Hg3S2Se (space group I-4m2)
functional: Stillinger-Weber (force field)
conventional cell volume: 313.0 Å³
number of atoms in the cell: 12
volume per atom: 26.09 Å³

V3Pb intermetallic (space group P6_3/mmc, hexagonal)
functional: r²SCAN
unit-cell volume: 128.7 Å³
number of atoms in the cell: 8

La6Rh3P (space group P21/m)
functional: r²SCAN
volume of the unit cell (Z = 2): 577.4 Å³
volume per atom: 28.87 Å³

Co3Ga2Ge (cobalt gallium germanide) (space group Cmmm, orthorhombic)
functional: HSE06
unit cell volume (12 atoms): 141.9 Å³

cubic cesium cadmium bromide
functional: PBEsol
conventional cell volume (5 atoms): 165.0 Å³

SnCuO2 (tin copper oxide) (space group P4/nmm, tetragonal)
functional: PBE+D3
unit cell volume (8 atoms): 119.9 Å³
volume per atom: 14.98 Å³

BeZn4Se3Te2 (space group Imm2)
functional: r²SCAN
unit-cell volume (20 atoms): 476.3 Å³

Cu2TeF6 (space group P-31m, trigonal)
functional: PBEsol
unit cell volume: 120.3 Å³
number of formula units Z: 1